DFT results

[MEAM (force field)] 21R-silicon carbide: unit cell volume (hexagonal axes) = 434.8 Å³, number of atoms in the cell = 42
[MACE-MPA-0 (machine-learned potential)] MgLaLuS₄ in I4mm, tetragonal: unit cell volume (Z = 2) = 311.5 Å³